Computed values

Crystal; Space group; Case; Functional; Remark; Result
Ca2AuGa2; C2/m; -; r²SCAN; -; computed fundamental gap including spin–orbit effects 0.00 eV
Sr2CuSbP; Cmc2_1; -; HSE; -; computed fundamental gap including spin–orbit effects 0.00 eV
Ba3Pt2Bi3; Cmcm; -; r2SCAN+rVV10; -; computed fundamental gap including spin–orbit effects 0.00 eV
Ga7Al24SbN32; Cm; -; r2SCANh; -; "computed fundamental gap including spin–orbit effects 2.80 eV; crystallographic density D_x 4.12 g/cm³; signed distance to the hull of all other phases (positive above) 71 meV per atom"
Tl4Pm3ErS8; R-3m; -; HSE; 4f levels left out; computed fundamental gap including spin–orbit effects 2.07 eV
GaSe0.104S0.896; P6_3/mmc; random solid solution; HSE; -; "computed fundamental gap including spin–orbit effects 2.29 eV; computed smallest direct gap 2.67 eV; computed band gap bowing parameter -0.05 eV"
Ca2Au6Sn; P-3m1; -; r²SCAN; -; computed fundamental gap including spin–orbit effects 0.00 eV
Ni2CoTe4; Imma; -; HSE; -; computed fundamental gap including spin–orbit effects 0.00 eV
Ba4YPt3O12; C2/m; -; r²SCAN; -; computed fundamental gap including spin–orbit effects 0.00 eV
CuGa0.125B0.875S2; I-42d; random solid solution; HSE; -; computed fundamental gap including spin–orbit effects 2.81 eV
Nb2Pd9Sb; P4/mmm; -; r²SCAN; -; computed fundamental gap including spin–orbit effects 0.00 eV
ScAg3Au12; P4/mmm; -; r²SCAN; -; computed fundamental gap including spin–orbit effects 0.00 eV